A V_{Lu} center in M'-TaLuO4 (in the growth that favours it most) was studied in r2SCAN with HSE06 band edges (remark: further charges may be stable), where its E_form at the VBM (q = -3) equals 10.56 eV.